formula; space group; method; effective electron mass at 17° to the a direction [mₑ]; conduction-band effective mass at 10° from [11−1] [mₑ]; conduction-band effective mass at 5° from [011] [mₑ]
(H3S)(BF4); P-1; r2SCAN+rVV10; 1.3; 2.1; 21